Computed values

We ran r²SCAN on orthorhombic Cs₂TiO₃ (space group Cmcm) and found that its unit-cell volume (Z = 4) is 561.8 Å³.

We ran SCAN on KLiSe (space group P4/nmm) and found that its volume of the unit cell (Z = 2) is 145.4 Å³.

When monoclinic InGaNAs (space group Cm) is calculated with PBEsol, the unit cell volume (Z = 6) is 451.8 Å³ and the volume per atom is 18.83 Å³.

We ran r²SCAN on tetragonal LiTaPt₂ (space group P4/mmm) and found that its volume of the conventional unit cell is 58.50 Å³, its number of atoms in the cell is 4 and its volume per atom is 14.62 Å³.

When orthorhombic ZnGeO₃ (space group Pmma) is calculated with r²SCAN, the unit cell volume is 118.4 Å³ and the number of formula units Z is 2.

When orthorhombic TiPtSi₂ (space group Pmn2₁) is calculated with optB88-vdW, the unit cell volume (8 atoms) is 125.7 Å³ and the volume per atom is 15.71 Å³.

When tetragonal TiVC₂ (space group P4/mmm) is calculated with r²SCAN, the unit cell volume (Z = 1) is 37.92 Å³.

We ran Stillinger-Weber (force field) on trigonal Hg₄SSe₃ (space group P3m1) and found that its unit cell volume is 218.7 Å³ and its number of formula units Z is 1.

When orthorhombic Cr₃N (space group C222₁) is calculated with r²SCAN, the volume of the conventional unit cell (16 atoms) is 183.8 Å³.

We ran SevenNet-0 (machine-learned potential) on KUF6 (space group R-3) and found that its unit cell volume (hexagonal axes) is 430.7 Å³ and its number of atoms in the cell is 24.

When Ti5Fe3 (space group Cmmm) is calculated with LDA, the volume of the unit cell (16 atoms) is 204.7 Å³ and the volume per atom is 12.79 Å³.

When tetragonal YFe₈Al₄ (space group I4/mmm) is calculated with PBE, the unit cell volume is 355.9 Å³, the number of atoms in the cell is 26 and the volume per atom is 13.69 Å³.

We ran PBEsol on monoclinic Si₁₀GeC (space group Cm) and found that its volume of the unit cell is 440.3 Å³ and its number of formula units Z is 2.

We ran LDA on monoclinic Ge₂Bi₂S₂Te₃ (space group Cm) and found that its cell volume V (Z = 2) is 504.5 Å³.

We ran SevenNet-l3i5 (machine-learned potential) on Ba3ZrRuSnO9 (space group Amm2) and found that its unit cell volume is 436.3 Å³ and its number of atoms in the cell is 30.

We ran LDA on L12 TaIr₃ (space group Pm-3m) and found that its volume of the unit cell (4 atoms) is 57.36 Å³ and its volume per atom is 14.34 Å³.